Crystal	Space group	Functional	Result
In3Sb	Pmm2	PBE	unit cell volume (4 atoms) 113.2 Å³
PbB₂ZrS₅O	P1	r2SCAN	volume of the conventional unit cell (Z = 1) 204.6 Å³; volume per atom 20.46 Å³